DFT results

formula & space group & method & result \\
\hline
La5PtSe4 & I4/mmm & r²SCAN+rVV10 & unscreened plasma energy of free electrons 3.11 eV; least unscreened plasma energy over polarisations 2.43 eV; lowest plasmon 11.57 eV; plasmonic quality −ε1/ε2 at 633 nm 0.11; sunlight absorbed by an opaque piece 51 %; daylight through a 10 nm film 70 % \\
Sc3RhIn2GaGe2 & Amm2, No. 38 & r²SCAN & unscreened plasma energy of free electrons 2.69 eV; lowest plasmon 14.67 eV; sunlight absorbed by an opaque piece 50 %; daylight through a 10 nm film 20 %; width of hyperbolic range 0.00 eV; mean interband ε2 from 800 to 2500 nm 17 \\
Ba2NiTaO6 (barium nickel tantalum oxide) & Fm-3m, No. 225 & r²SCAN+U & unscreened plasma energy of free electrons 2.61 eV; lowest plasmon 1.77 eV; width of clear window above plasmon 2.34 eV; sunlight absorbed by an opaque piece 70 %; daylight through a 10 nm film 94 %; mean interband ε2 from 800 to 2500 nm 6.0 \\
Zr5GaSb3 & P63/mcm & r²SCAN & unscreened plasma energy of free electrons 2.28 eV; least unscreened plasma energy over polarisations 2.20 eV; lowest plasmon 17.24 eV; plasmonic quality −ε1/ε2 at 633 nm 0.02; sunlight absorbed by an opaque piece 44 %; daylight through a 10 nm film 27 % \\
intermetallic Sr2Pd3AgGa4 & P-4m2, No. 115 & r²SCAN & unscreened plasma energy of free electrons 4.97 eV; least unscreened plasma energy over polarisations 3.98 eV; lowest plasmon 11.23 eV; plasmonic quality −ε1/ε2 at 633 nm 1.3; sunlight absorbed by an opaque piece 27 %; daylight through a 10 nm film 38 % \\
intermetallic ScZrPdCu & F-43m, No. 216 & r²SCAN & unscreened plasma energy of free electrons 3.96 eV; lowest plasmon 12.83 eV; plasmonic quality −ε1/ε2 at 633 nm 0.55; sunlight absorbed by an opaque piece 41 %; daylight through a 10 nm film 49 %; mean interband ε2 from 800 to 2500 nm 32 \\
pentanickel tetraphosphide (Ni5P4) & P63mc, No. 186 & r²SCAN & unscreened plasma energy of free electrons 2.43 eV; least unscreened plasma energy over polarisations 2.21 eV; sunlight absorbed by an opaque piece 46 %; daylight through a 10 nm film 24 %; mean interband ε2 from 800 to 2500 nm 33 \\
intermetallic Sr2InSn5 & Immm, No. 71 & r²SCAN & unscreened plasma energy of free electrons 6.46 eV; least unscreened plasma energy over polarisations 6.13 eV; lowest plasmon 12.35 eV; plasmonic quality −ε1/ε2 at 633 nm 1.4; sunlight absorbed by an opaque piece 21 %; daylight through a 10 nm film 25 % \\
intermetallic Ba2Cu2Zn15 & R-3m, No. 166 & r²SCAN & unscreened plasma energy of free electrons 4.16 eV; least unscreened plasma energy over polarisations 3.81 eV; lowest plasmon 11.38 eV; plasmonic quality −ε1/ε2 at 633 nm 0.49; sunlight absorbed by an opaque piece 27 %; daylight through a 10 nm film 17 % \\
BaAg2SnGe (barium silver tin germanide) & P4/nmm, No. 129 & r²SCAN & unscreened plasma energy of free electrons 4.99 eV; least unscreened plasma energy over polarisations 4.09 eV; lowest plasmon 11.26 eV; plasmonic quality −ε1/ε2 at 633 nm 0.47; sunlight absorbed by an opaque piece 40 %; daylight through a 10 nm film 48 % \\
La6SiSb2Se3 & C2/m, No. 12 & r²SCAN+rVV10 & unscreened plasma energy of free electrons 3.34 eV; least unscreened plasma energy over polarisations 3.20 eV; lowest plasmon 1.00 eV; width of clear window above plasmon 0.00 eV; sunlight absorbed by an opaque piece 66 %; daylight through a 10 nm film 49 % \\
intermetallic Ru2WAl & P4/mmm, No. 123 & r²SCAN & unscreened plasma energy of free electrons 5.65 eV; least unscreened plasma energy over polarisations 2.72 eV; sunlight absorbed by an opaque piece 44 %; daylight through a 10 nm film 19 %; width of hyperbolic range 0.32 eV; mean interband ε2 from 800 to 2500 nm 12 \\
Y2PSe & I41/amd, No. 141 & r²SCAN & unscreened plasma energy of free electrons 4.61 eV; least unscreened plasma energy over polarisations 3.85 eV; lowest plasmon 1.77 eV; width of clear window above plasmon 0.44 eV; sunlight absorbed by an opaque piece 51 %; daylight through a 10 nm film 79 % \\
intermetallic MnNi9Al2 & P4/mmm, No. 123 & r²SCAN & unscreened plasma energy of free electrons 4.33 eV; least unscreened plasma energy over polarisations 3.89 eV; lowest plasmon 13.12 eV; plasmonic quality −ε1/ε2 at 633 nm 0.28; sunlight absorbed by an opaque piece 35 %; daylight through a 10 nm film 18 % \\
AgIn2Se4 (silver indium selenide) & P-42m, No. 111 & r²SCAN+rVV10 & unscreened plasma energy of free electrons 2.39 eV; least unscreened plasma energy over polarisations 1.28 eV; lowest plasmon 14.39 eV; sunlight absorbed by an opaque piece 74 %; daylight through a 10 nm film 83 %; width of hyperbolic range 0.34 eV \\
intermetallic Ti2NiCu3 & Fddd, No. 70 & r²SCAN & unscreened plasma energy of free electrons 2.25 eV; least unscreened plasma energy over polarisations 1.69 eV; lowest plasmon 14.27 eV; sunlight absorbed by an opaque piece 41 %; daylight through a 10 nm film 20 %; width of hyperbolic range 0.00 eV \\